Computed values

compound & method & remark & result \\
\hline
rock-salt PaN(100)/cubic TiN(100) interface & r2SCAN+rVV10 & - & W$_{sep}$ 1.70 J m⁻²; minimum interfacial distance 2.40 Å; Φ(PaN) − Φ(TiN) 0.201 eV \\
P6/mmm TaB2 (0001) on an I-42m Cu2ZnGeS4 (001) substrate & r2SCAN+rVV10 & this method failed a lab check: work of separation & W$_{sep}$ 2.85 J m⁻² \\
rhombohedral Th$_3$N$_4$(0001)/monoclinic HgCdO$_2$(11$\bar{1}$) interface & r2SCAN+rVV10 & - & W$_{sep}$ 1.18 J m⁻²; minimum interfacial distance 2.26 Å; interface dipole barrier -0.0741 eV \\
cubic BP(111)B/trigonal SnS$_2$(0001) interface & r2SCAN+rVV10 & - & W$_{sep}$ 0.62 J m⁻²; minimum interfacial distance 1.92 Å; interface dipole barrier -0.46 eV \\